First-principles data

[r²SCAN+rVV10] NaSbO2(OH)2 in Fdd2: net moment = 0.00 μB per atom
[PBE] orthorhombic ZrMnSn2 in Pmm2, no. 25, spins alternating (010) planes: net moment = 0.00 μB per atom
[r²SCAN+rVV10] orthorhombic BaAu2SnS4 in I222, no. 23: net moment = 0.00 μB per atom
[r²SCAN] Ho5In3 in C2/m (remark: 4f moments left out): net moment = 0.00 μB per atom
[r²SCAN+rVV10] CaBeGe in P4/nmm: net moment = 0.00 μB per atom
[r²SCAN+D4] pyrophyllite dehydroxylate (Al2Si4O11): net moment = 0.00 μB per atom
[PBE] tetragonal K2OsNCl5 in I4mm, no. 107: net moment = 0.00 μB per atom
[r²SCAN+rVV10] tetragonal Cs2KAuF6 in I4/mmm, no. 139: net moment = 0.00 μB per atom
[r²SCAN+U] rhombohedral MnMoCl6 in R-3, no. 148: net moment = 0.38 μB per atom
[r²SCAN+U] Na2NiF4 in Pbam (remark: the magnetic order is undecided): net moment = 0.00 μB per atom
[r²SCAN] HfZrO4 in Pm, no. 6: net moment = 0.00 μB per atom
[PBEsol] monoclinic Cs2YAcS4 in P2/m, no. 10: net moment = 0.00 μB per atom
[r²SCAN+D4] LaBiO2Te in I4mm: net moment = 0.00 μB per atom
[HSE06] monoclinic Lu3GaO6 in P2_1/c, no. 14: net moment = 0.00 μB per atom
[r²SCAN] Ge2SiO6 in P42/mnm: net moment = 0.00 μB per atom
[r²SCAN] tetragonal TlPb2Te2Br in I4/mmm, no. 139: net moment = 0.00 μB per atom
[r²SCAN+rVV10] orthorhombic Rb2AgSb in Cmcm, no. 63: net moment = 0.00 μB per atom
[PBEsol] tetragonal YSnF in P4/nmm, no. 129: net moment = 0.00 μB per atom
[r²SCAN] tetragonal ScSb2O4Cl in P4/mmm, no. 123: net moment = 0.00 μB per atom
[r²SCAN+rVV10] orthorhombic CsCuO in Cmcm, no. 63: net moment = 0.00 μB per atom
[HSE06] Li2TiSnO5 in P4/nmm: net moment = 0.00 μB per atom
[r²SCAN+rVV10] tetragonal NaGaSiTe4 in I-4, no. 82: net moment = 0.00 μB per atom
[r²SCAN] YTh2SiN5 in Pna21: net moment = 0.00 μB per atom
[r²SCAN] tetragonal MgBeC4 in P4_2/nnm, no. 134: net moment = 0.00 μB per atom